DFT results

Crystal & Space group & Method & m$_e$* [m₀] \\
\hline
BiSbSeBr & R-3m & r²SCAN+rVV10 & 0.26 \\